Computed values

Ge5C3 (space group Pm, monoclinic) was studied in GFN1-xTB (tight binding), where its unit cell volume (Z = 1) equals 122.5 Å³ and its volume per atom equals 15.31 Å³.
Within r2SCAN, InAg2Cu (space group I4/mmm, tetragonal) is found to have a unit cell volume (8 atoms) of 135.0 Å³.
Mo7WN8 (space group P-6m2, hexagonal) was studied in PET-OMat-S (machine-learned potential), where its unit cell volume equals 162.0 Å³, its number of atoms in the cell equals 16 and its volume per atom equals 10.12 Å³.
Within r2SCAN, half-Heusler PtScSb is found to have a unit cell volume (Z = 4) of 256.3 Å³.
Within PBEsol, Sn2CoCu4S7 (space group C2, monoclinic) (remark: not the ground state) is found to have a unit cell volume (Z = 2) of 532.5 Å³.
LiBe2AlS4 (space group Pmn21) was studied in r2SCAN, where its unit cell volume equals 269.6 Å³, its number of formula units Z equals 2 and its volume per atom equals 16.85 Å³.
Within SevenNet-0 (machine-learned potential), Zr4HfO10 (space group I4/m, tetragonal) is found to have a unit cell volume of 338.3 Å³ and a number of atoms in the cell of 30.
Ni2InSn (space group Pmm2) was studied in r2SCAN, where its unit cell volume (12 atoms) equals 203.8 Å³ and its volume per atom equals 16.98 Å³.
Within PBE, MgCaS2 (space group R-3m, rhombohedral) is found to have a unit cell volume (hexagonal axes, 12 atoms) of 246.0 Å³.
Within r2SCAN, CdGeTe2 (space group P4/mmm, tetragonal) is found to have a unit cell volume (4 atoms) of 109.5 Å³.
Within r2SCAN+rVV10, Nb2Ba3O7 (space group I4/mmm, tetragonal) is found to have a unit cell volume (24 atoms) of 359.3 Å³ and a volume per atom of 14.97 Å³.
Within SevenNet-0+D3(BJ) (machine-learned potential), CdZn3S2Se2 (space group Cmm2) is found to have a unit cell volume of 358.9 Å³ and a number of formula units Z of 2.